| Crystal | Symmetry | System | Theory | Remark | Result |
|---|---|---|---|---|---|
| InAlRuO6 | P-31c | at 600 K | DFT-r2SCAN | - | heat-carrier mean free path (median) 19 nm; median v_g (heat carriers) 3.3 km s⁻¹; median phonon lifetime (heat-carrying modes) 5.4 ps |
| CaCd₂Pt | Pnma, orthorhombic | - | DFT-r2SCAN | - | unscreened Drude plasma energy 3.90 eV; minimum unscreened plasma energy over polarizations 3.55 eV; lowest bulk plasmon energy 8.42 eV; negative of the ratio of the real to the imaginary part of the permittivity at 633 nm 0.60; solar absorptivity of the opaque material 35 %; luminous transmittance of a 10 nm thick film 38 % |
| AgAu₂Zn₆ | C2/m, monoclinic | - | DFT-r2SCAN | - | width of the hyperbolic frequency range 0.00 eV; mean imaginary part of the interband dielectric function from 800 to 2500 nm 35 |
| Ti₃B₄(001)/rhombohedral InSe(0001) interface | - | - | r2SCAN+rVV10 | this method failed a lab check: work of separation | ideal work of separation 1.64 J/m² |
| Ag3Al | Imm2 | - | DFT-r2SCAN | - | real part of the dielectric function at 633 nm -14; imaginary part of the dielectric function at 633 nm 14 |
| Ag2InGaSe4 | I-4 | - | HSE06+SOC | - | intrinsic Seebeck coefficient along the a axis at 600 K -724 μV/K; intrinsic Seebeck coefficient along the a axis at 900 K -489 μV/K; Seebeck tensor component S_cc at 600 K without doping -684 μV/K; Seebeck tensor component S_cc at 900 K without doping -479 μV/K |
| CrNp₃Rb₃Se₈ | R3̄m, rhombohedral | - | r2SCAN+rVV10 | - | m(Cr) 3.14 μB; m(Np) 3.50 μB |
| MnS₂Zn | P3m1, trigonal | (101̄0) facet, top layer MnS, then ZnS, from the bulk band edges | DFT-HSE06 | - | VBM depth below vacuum 6.47 eV |